Computed values

Task: estimate the r2SCAN meta-GGA result for strontium niobium fluoride (SrNbF6) (space group R-3m, no. 166).
Answer: electron effective mass 7.80 m_0

Task: estimate the r2SCAN+rVV10 result for calcium magnesium bismuth iodide (CaMgBiI) (space group R-3m, no. 166).
Answer: electron effective mass 0.39 m_0

Q: What does r2SCAN meta-GGA give for HHgOF (space group Pnma, no. 62)?
A: The electron effective mass is 0.41 m_0.

Q: What does r2SCAN meta-GGA give for K2SeF6 (space group P-3m1)?
A: The electron effective mass is 1.80 m_0.